Computed values

compound & symmetry & method & ε$_1$ at 633 nm & ε″(633 nm) \\
\hline
GaMoRu$_2$ & P4/mmm & r2SCAN & 7.8 & 30 \\
Sn$_2$Mg$_5$ & Cmcm & r2SCAN & -0.09 & 40 \\
GaZrSb & Fdd2 & r2SCAN & 3.7 & 24 \\
Al$_3$CuIr$_2$ZrHf$_2$ & Amm2 & r2SCAN & -1.2 & 24 \\
RhNi$_2$Zr & P4/mmm & r2SCAN & 24 & 34 \\
GaAu$_6$Ba$_2$Ge & Immm & r2SCAN & -5.5 & 12 \\
ScAuCaSe$_3$ & P2$_1$/m & r2SCAN & 12 & 3.9 \\
V$_6$CS$_2$ & C2/m & r2SCAN & -1.8 & 28 \\
ScLaS$_2$ & R$\bar{3}$m & r2SCAN & -4.1 & 2.3 \\
Sr4Pd3Ga & Pmm2 & r2SCAN & -3.5 & 12 \\
Y4Al5Si2 & P2/m & r2SCAN & -0.56 & 20 \\
Ni$_3$PS & P2$_1$/m & r2SCAN & -3.7 & 12 \\
SrRuGa2 & R-3m & r2SCAN & -10 & 13 \\
Ba2CaMg3 & P4/mmm & r2SCAN & -3.6 & 12 \\
Bi$_2$ZnPt$_7$P$_2$ & I4/mmm & r2SCAN & -10 & 31 \\
Fe$_2$Mn$_2$VTaGe$_2$ & P$\bar{4}$m2 & r2SCAN & 2.1 & 27 \\